At the PET-OMAD-S (machine-learned potential) level, Rb2SbNbO6 in Fm-3m shows a conventional cell volume of 522.9 Å³ and a number of atoms in the cell of 40.
According to DFT-PBE, AuInTe$_{2}$ in P3m1 has a volume of the conventional unit cell of 139.2 Å³ and a number of atoms in the cell of 4.